formula & symmetry & method & remark & result \\
\hline
Sr$_{3}$Ni$_{3}$Cu & Cmcm, #63 & DFT (r2SCAN) & - & unit cell volume 614.0 Å³; number of formula units Z 4 \\
Al$_{4}$GeP$_{3}$ & P$\bar{4}$3m, #215 & DFT (r2SCAN) & - & unit cell volume (8 atoms) 171.4 Å³ \\
YHf$_{2}$B$_{6}$ & P6/mmm, #191 & r2SCAN-L & - & unit cell volume (Z = 1) 94.81 Å³ \\
Cu2InGa4 & C2/m & DFT-PBEsol & - & unit cell volume (Z = 2) 238.3 Å³; volume per atom 17.02 Å³ \\
TiRuAl$_{6}$ & P4/mmm, #123 & DFT (r2SCAN) & - & unit cell volume (8 atoms) 118.7 Å³; volume per atom 14.83 Å³ \\
ZrTi2Co6Ge3 & Immm & PET-OMat-S (machine-learned potential) & - & unit cell volume (Z = 2) 310.9 Å³; volume per atom 12.95 Å³ \\
Cu$_{2}$O & Fd$\bar{3}$m, #227 & DFT (r2SCAN) & - & unit cell volume (24 atoms) 587.3 Å³ \\
Hg$_{2}$AsI & R3m, #160 & DFT (LDA) & - & unit cell volume (hexagonal axes) 380.6 Å³; number of formula units Z 3 \\
W$_{2}$CoPt & Pmm2, #25 & DFT (r2SCAN) & - & unit cell volume 56.84 Å³; number of formula units Z 1 \\
BSe & R3m & optB88-vdW & - & unit cell volume (hexagonal axes) 199.0 Å³; number of formula units Z 6 \\
LaFBr$_{2}$ & P6$_{3}$/mmc, #194 & HSE06+D3 & - & unit cell volume 219.1 Å³; number of atoms in the cell 8 \\
Hf3Cr2Ga3 & P63/mcm & DFT-PBE & - & unit cell volume 268.8 Å³; number of atoms in the cell 16 \\
Li$_{5}$BiTe & P6$_{3}$/mmc, #194 & r2SCAN+D4 & - & unit cell volume (Z = 2) 306.0 Å³ \\
full-Heusler Ba$_{2}$AuSb & - & r2SCAN+rVV10 & - & unit cell volume (Z = 4) 553.6 Å³ \\
Li$_{4}$WO$_{4}$ & I4/m, #87 & DFT-PBEsol & - & unit cell volume (18 atoms) 181.7 Å³ \\
Lu$_{2}$ScAu$_{2}$ & P4/mbm, #127 & DFT (LDA) & - & unit cell volume 213.5 Å³; number of atoms in the cell 10 \\
InHCl & I4/mmm, #139 & PET-OMAD-S (machine-learned potential) & doubtful: it relaxed to a cell whose proportions differ from the given one's by over 8% & unit cell volume 300.2 Å³; number of formula units Z 4 \\
CdSiF6 & R-3 & PET-MAD-S 1.6+D3(BJ) (machine-learned potential) & - & unit cell volume (hexagonal axes, 24 atoms) 287.4 Å³ \\
Sb$_{2}$O$_{2}$S & Pmmn, #59 & r2SCAN+D4 & - & unit cell volume 231.4 Å³; number of formula units Z 2 \\
B3 CaTe & - & DFT (r2SCAN) & - & unit cell volume (Z = 4) 354.8 Å³ \\
CuAg & P$\bar{6}$m2, #187 & EAM (force field) & - & unit cell volume 29.84 Å³; number of atoms in the cell 2 \\
K$_{2}$TiRuF$_{6}$ & Fm$\bar{3}$m, #225 & SevenNet-0 (machine-learned potential) & - & unit cell volume (Z = 4) 616.9 Å³ \\
Zn$_{2}$TiSnO$_{6}$ & R3, #146 & DFT-PBEsol & - & unit cell volume (hexagonal axes) 325.2 Å³; number of atoms in the cell 30 \\
Mg$_{2}$Sn$_{3}$S$_{4}$Se & Imm2, #44 & DFT (LDA) & - & unit cell volume (20 atoms) 431.2 Å³ \\
CsTlSiF$_{6}$ & P312, #149 & DFT (r2SCAN) & - & unit cell volume (Z = 1) 185.8 Å³ \\
Zn3In2S6 & P3m1 & r2SCAN+rVV10 & - & unit cell volume (11 atoms) 234.2 Å³ \\
CuSn$_{2}$SbF$_{8}$ & P4mm, #99 & DFT (LDA) & - & unit cell volume 165.5 Å³; number of atoms in the cell 12 \\
SrAsH & R3m & SCAN+rVV10 & - & unit cell volume (hexagonal axes, 9 atoms) 198.5 Å³ \\
Ta7WSi16 & I4/mmm & DFT (r2SCAN) & - & unit cell volume 689.3 Å³; number of formula units Z 2 \\
CoPt$_{2}$NiSi$_{4}$ & Pm, #6 & DFT-PBE & - & unit cell volume 108.8 Å³; number of atoms in the cell 8 \\
LaPt$_{2}$Si$_{2}$ & P4/nmm, #129 & PET-MAD-S 1.6 (machine-learned potential) & - & unit cell volume 182.8 Å³; number of formula units Z 2 \\
K$_{2}$Nb$_{4}$O$_{11}$ & C2/c, #15 & DFT (r2SCAN) & - & unit cell volume (Z = 4) 846.6 Å³ \\